Simulation summary

Within DFT-PBEsol, cubic Cu₄HfZn (space group F-43m, cubic) is found to have a cell volume of 317.0 Å³ and a number of formula units Z of 4.
Within TPSS, α-Zr is found to have a cell volume (2 atoms) of 46.07 Å³.
cubic GaOSc₃ (space group Pm-3m, cubic) was studied in DFT-r2SCAN, where its cell volume equals 81.55 Å³ and its number of formula units Z equals 1.
Within DFT-r2SCAN, Zr5Ti3Mo2Cu2 (space group P4/mmm) is found to have a cell volume (12 atoms) of 218.8 Å³.
Within r2SCAN+D3(BJ), trigonal Al₂Br₃P₃Si₂ (space group P31m, trigonal) is found to have a cell volume (Z = 1) of 267.8 Å³ and a volume per atom of 26.78 Å³.
Within DFT-r2SCAN, tetragonal BaCa₃Cu₄N₄ (space group P-42m, tetragonal) is found to have a cell volume of 195.2 Å³ and a number of formula units Z of 1.
monoclinic CrPdSe₄ (space group P2/m, monoclinic) was studied in r2SCAN+rVV10, where its cell volume (6 atoms) equals 122.0 Å³ and its volume per atom equals 20.33 Å³.
Within DFT-HSE06, α-C₃Mg₂ is found to have a cell volume (10 atoms) of 125.3 Å³.